Simulation summary

KCuHgHfO4 (P2/m) | DFT-HSE06 | cell volume V: 134.0 Å³ | number of atoms in the cell: 8